Computed values

L10 MnPd (P4/mmm, No. 123), neutral Pd vacancy defect, Pd-rich conditions | r²SCAN | defect formation energy without geometry optimisation 2.38 eV | total magnetic moment change ΔM 0.0 μB
CrRh3 (Pm-3m), neutral Rh vacancy, Rh-rich | r²SCAN | defect formation energy without geometry optimisation 2.20 eV | total magnetic moment change ΔM 0.0 μB
Sr$_9$Sn$_3$O$_2$ (P-3m1, No. 164), neutral Sr vacancy defect, 6i site at (0.17, 0.83, 0.33), Sr-rich conditions | r²SCAN | defect formation energy without geometry optimisation 1.79 eV
V5Si (Cmmm), neutral Si vacancy, Si-rich | r²SCAN | defect formation energy without geometry optimisation 4.28 eV | total magnetic moment change ΔM 0.0 μB
LaBiO4 (P21/c), neutral Bi vacancy, Bi-rich | r²SCAN | defect formation energy without geometry optimisation 11.56 eV | total magnetic moment change ΔM 1 μB
paradamite (Zn$_2$(AsO$_4$)(OH)), neutral O vacancy defect, 2i site at (0.24, 0.53, 0.64), O-rich conditions | r²SCAN | defect formation energy without geometry optimisation 3.27 eV | total magnetic moment change ΔM 0.0 μB
Ca2PdGe3 (P6/mmm), neutral Pd vacancy, Pd-rich | r²SCAN | defect formation energy without geometry optimisation 1.72 eV | total magnetic moment change ΔM 0.0 μB
CdZn$_3$Se$_4$ (P-43m, No. 215), neutral Cd vacancy defect, Cd-rich conditions | r²SCAN | defect formation energy without geometry optimisation 3.95 eV | total magnetic moment change ΔM 0.0 μB
Cu$_2$HgIn$_2$S$_5$ (Cm, No. 8), neutral S vacancy defect, 2a position, fractional coordinates 0.9, 0, 0.12, sulfur-rich environment | r²SCAN | defect formation energy without geometry optimisation 2.78 eV | total magnetic moment change ΔM 0.0 μB
Ca3Al3SbSi2O14 (P321), neutral O vacancy, site 6g at 0.09 0.23 0.76, O-rich | r²SCAN | defect formation energy without geometry optimisation 5.76 eV | total magnetic moment change ΔM 0.0 μB
pentaniobium trisilicide (I4/mcm, No. 140), neutral Nb vacancy defect, Nb-rich growth conditions, 4c site at fractional coordinates (0, 0, 0) | r²SCAN | defect formation energy without geometry optimisation 3.45 eV | total magnetic moment change ΔM 0.0 μB
D022 niobium trialuminide (I4/mmm, No. 139), neutral Nb vacancy defect, Nb-rich conditions | r²SCAN | defect formation energy without geometry optimisation 3.02 eV | total magnetic moment change ΔM 0.0 μB